| crystal | symmetry | functional | result |
|---|---|---|---|
| Ta3VPt4 | I4/mmm | PET-OMAD-S (machine-learned potential) | cell volume (16 atoms) 245.2 Å³ |
| Sr3Bi2O8 | R-3m | r²SCAN+D3(BJ)-ATM | unit cell volume (hexagonal axes) 651.6 Å³; number of formula units Z 3 |